According to DFT (r2SCAN), bulk Pd₂Sn has a volume change on forming from the elements of -12.2 %, a heat of formation of -167.4 kJ/mol, an energy above competing phases of -7.5 kJ/mol, a Young's modulus of 68.7 GPa, a bulk modulus of 144 GPa and a shear modulus of 24 GPa.
According to r2SCAN+rVV10, La4GaPS2 (P2/m) has an energy above hull of 84 meV/atom, a cohesive energy of 5.52 eV/atom, a states at Fermi level of 0.30 per eV per atom, an unenhanced Sommerfeld coefficient of 5.76 mJ/(mol K²) and a density of 5.47 g/cm³.
At the DFT (r2SCAN) level, Ca4SbAsO (I4mm) shows an isochoric heat capacity (50 K) of 49.0 J/(mol K), an isochoric heat capacity (100 K) of 105.7 J/(mol K), an isochoric heat capacity (200 K) of 148.4 J/(mol K), an isochoric heat capacity (298 K) of 161.0 J/(mol K), an isochoric heat capacity (600 K) of 170.8 J/(mol K) and an isochoric heat capacity (1000 K) of 173.6 J/(mol K).
At the r2SCAN+rVV10 level, yttrium aluminum antimonide (Y₅Al₂Sb₂) (No. 64) shows an energy above hull of 0.0 meV/atom, a cohesive energy of 4.75 eV/atom, a states at Fermi level of 0.41 per eV per atom, an unenhanced Sommerfeld coefficient of 8.82 mJ/(mol K²), a density of 5.02 g/cm³ and a formation energy with spin-orbit coupling of -0.882 eV/atom.
According to r2SCAN+U, SrCo₂Fe(PO₄)₃ (No. 74) has an isochoric heat capacity (50 K) of 42 J/(mol K), an isochoric heat capacity (100 K) of 129 J/(mol K), an isochoric heat capacity (200 K) of 249 J/(mol K), an isochoric heat capacity (298 K) of 319 J/(mol K), an isochoric heat capacity (600 K) of 414 J/(mol K) and an isochoric heat capacity (1000 K) of 450 J/(mol K).
At the PET-OMAD-S (machine-learned potential) level, GaAlSb2 (Pmm2) shows a lowest optical phonon at the zone centre (negative if imaginary) of 42.49 cm⁻¹, a mean linear thermal expansion coefficient at 300 K of 4.529 10⁻⁶/K, a mean Grüneisen parameter at 300 K of 0.496, a heat capacity at constant pressure at 300 K of 93.32 J/(mol K) and an entropy at 298.15 K of 145.44 J/(mol K).
At the DFT (r2SCAN) level, strontium nickel zinc arsenide (Sr₂Ni₄ZnAs₃) (No. 115) shows an energy above hull of 66 meV/atom, a cohesive energy of 3.86 eV/atom, a states at Fermi level of 0.55 per eV per atom, an unenhanced Sommerfeld coefficient of 13.0 mJ/(mol K²) and a density of 6.86 g/cm³.
According to r2SCAN+rVV10, Cs2(N3)Br (P4/mbm) has an isochoric heat capacity (50 K) of 70.8 J/(mol K), an isochoric heat capacity (100 K) of 99.6 J/(mol K), an isochoric heat capacity (200 K) of 114.6 J/(mol K), an isochoric heat capacity (298 K) of 122.4 J/(mol K), an isochoric heat capacity (600 K) of 134.4 J/(mol K) and an isochoric heat capacity (1000 K) of 141.6 J/(mol K).
According to PBEsol+DMFT, the (100) surface of LuCo2Ge2 (I4/mmm) (3.9 Å film) has an electronic heat capacity coefficient γ of 16.035 mJ/(mol K²).
At the r2SCAN+rVV10 level, intermetallic BaEuMgBi₂ (No. 36) shows an energy above hull of 0.0 meV/atom, a cohesive energy of 3.32 eV/atom, a states at Fermi level of 0.07 per eV per atom, an unenhanced Sommerfeld coefficient of 0.80 mJ/(mol K²), a density of 6.81 g/cm³ and a formation energy with spin-orbit coupling of -0.992 eV/atom.
At the DFT (r2SCAN) level, manganese nickel antimonide (Mn₂Ni₉Sb) (No. 123) shows an energy above hull of 15 meV/atom, a cohesive energy of 4.40 eV/atom, a states at Fermi level of 0.54 per eV per atom, an unenhanced Sommerfeld coefficient of 15.2 mJ/(mol K²), a density of 9.01 g/cm³ and a formation energy with spin-orbit coupling of -0.161 eV/atom.
At the PBEsol+DMFT level, a (001) film of intermetallic Ir₂RhAl₈ (ca. 11 Å thick, in the ordered crystal's own setting, outermost Al sites occupied by Pt) shows an electronic heat capacity coefficient γ of 16.31 mJ/(mol K²).
According to r2SCAN+rVV10, Eu₄As₂O (No. 139) has an energy above hull of 3 meV/atom, a cohesive energy of 4.55 eV/atom, a states at Fermi level of 0.09 per eV per atom, an unenhanced Sommerfeld coefficient of 1.47 mJ/(mol K²) and a density of 7.32 g/cm³.
According to PBEsol+DMFT, vanadium tungsten selenide (VW₂Se₆) (No. 162) has an electronic heat capacity coefficient γ of 9.117 mJ/(mol K²).
According to PBEsol+DMFT, δ′-niobium nitride (NbN) (No. 194) (+0.75% uniaxial deformation along [11̄00]) has an electronic heat capacity coefficient γ of 1.056 mJ/(mol K²). Experiment gives unstrained NbN (phase not stated) a Sommerfeld coefficient of 2.6 mJ/(mol K²) (low-temperature specific heat).
According to r2SCAN+rVV10, amorphous Si67La20Zr13 oxide (remark: a learned potential made the glass) has a vibrational entropy at 300 K of 2.03 k_B per atom and a zero-point energy of 90.0 meV/atom.
At the DFT (r2SCAN) level, SrIrPdGaSn (No. 129) shows an energy above hull of 75 meV/atom, a cohesive energy of 4.46 eV/atom, a states at Fermi level of 0.49 per eV per atom, an unenhanced Sommerfeld coefficient of 5.80 mJ/(mol K²), a density of 9.06 g/cm³ and a formation energy with spin-orbit coupling of -0.623 eV/atom.
At the PBEsol+DMFT at 600 K with a fixed double counting level, LiMgCr6GaC3 (P3m1) shows a magnetic ions' share of the states at the poorer edge of the gap by DMFT, taken as 0 if there is no gap or a wide band sets it of 0.00 % and an electronic heat capacity coefficient by DMFT of 35 mJ/(mol K²).
According to DFT (r2SCAN), intermetallic LaNb₂Co₉ (No. 166) has an energy above hull of 91 meV/atom, a cohesive energy of 4.91 eV/atom, a states at Fermi level of 1.25 per eV per atom, an unenhanced Sommerfeld coefficient of 35.4 mJ/(mol K²) and a density of 8.68 g/cm³.
At the PET-MAD, harmonic, at constant volume, on a structure that the potential relaxed and DFT didn't level, strontium lanthanum gallium sulfide (Sr₂LaGaS₅) (No. 62) shows a harmonic heat capacity at 298 K by a learned potential of 208.8 J/(mol K).
At the r2SCAN+rVV10 level, Ge₅₀Te₂₆As₁₄Se₁₀ glass (remark: a learned potential made the glass) shows a vibrational entropy at 300 K of 4.96 k_B per atom and a zero-point energy of 25.2 meV/atom.
At the DFT (r2SCAN) level, intermetallic Y₂CuGa₅ (No. 107) shows an energy above hull of 144 meV/atom, a cohesive energy of 3.78 eV/atom, a states at Fermi level of 0.23 per eV per atom, an unenhanced Sommerfeld coefficient of 4.32 mJ/(mol K²) and a density of 6.42 g/cm³.
According to DFT (r2SCAN), intermetallic LiZrPt (No. 63) has an energy above hull of 0.0 meV/atom, a cohesive energy of 5.13 eV/atom, a states at Fermi level of 0.56 per eV per atom, an unenhanced Sommerfeld coefficient of 3.99 mJ/(mol K²), a density of 9.38 g/cm³ and a formation energy with spin-orbit coupling of -0.810 eV/atom.
According to a learned potential, harmonic, on a structure that the potential relaxed and DFT didn't, Ti5ON4 (I4/m) has a ratio of the lowest phonon gap's upper edge to its lower (1 if there is no gap) by a learned potential of 1.26, a zero-point energy by a learned potential of 72.7 meV per atom and a vibrational entropy at 298 K by a learned potential of 155 J/(mol K).
At the PBEsol+DMFT level, a (110)-oriented surface of intermetallic Ti₈Ta (No. 139) (6.1 Å thick) shows an electronic heat capacity coefficient γ of 57.078 mJ/(mol K²).
At the r2SCAN+U level, copper ruthenium oxide (CuRu₂O₆) (No. 5) shows an energy above hull of 23 meV/atom, a states at Fermi level of 0.16 per eV per atom, an unenhanced Sommerfeld coefficient of 3.42 mJ/(mol K²) and a density of 6.62 g/cm³.
At the PBEsol+DMFT level, a (100)-oriented surface of barium copper nitride (Ba₂CuN₂) (No. 139) (4.0 Å thick) shows an electronic heat capacity coefficient γ of 3.355 mJ/(mol K²).
According to PBEsol+DMFT, yttrium iron iodide (YFeI) (No. 164) (at the lattice parameters of YGaI) has an electronic heat capacity coefficient γ of 18.168 mJ/(mol K²).
At the DFT (r2SCAN) level, intermetallic YMgAu₄ (No. 12) shows an energy above hull of 29 meV/atom, a cohesive energy of 3.93 eV/atom, a states at Fermi level of 0.37 per eV per atom, an unenhanced Sommerfeld coefficient of 5.16 mJ/(mol K²), a density of 12.86 g/cm³ and a formation energy with spin-orbit coupling of -0.683 eV/atom.
According to DFT (r2SCAN), scandium nickel aluminum silicide (Sc₂Ni₄AlSi₃) (No. 115) has an energy above hull of 34 meV/atom, a cohesive energy of 5.20 eV/atom, a states at Fermi level of 0.56 per eV per atom, an unenhanced Sommerfeld coefficient of 13.2 mJ/(mol K²) and a density of 5.21 g/cm³.
According to DFT (r2SCAN), barium calcium tungsten oxide (BaCaW₂O₈) (No. 82) has a mean linear thermal expansion coefficient at 300 K of 13.60 10⁻⁶/K, a mean Grüneisen parameter at 300 K of 1.358, a heat capacity at constant pressure at 300 K of 233.4 J/(mol K) and an entropy at 298.15 K of 287.2 J/(mol K).
At the DFT (r2SCAN) level, intermetallic Mg₅Au₄Al (No. 123) shows an energy above hull of 78 meV/atom, a cohesive energy of 3.06 eV/atom, a states at Fermi level of 0.30 per eV per atom, an unenhanced Sommerfeld coefficient of 7.1 mJ/(mol K²), a density of 8.76 g/cm³ and a formation energy with spin-orbit coupling of -0.486 eV/atom.